When Ba$_3$La$_2$(CO$_3$)$_5$F$_2$ (C2/m) is calculated with r2SCAN, the elastic constant C$_{46}$ is 12.0 GPa.